Computed values

We ran PBE on Cs2ZnSn4 (P2/c) and found that its unit cell volume is 664.7 Å³ and its number of formula units Z is 2.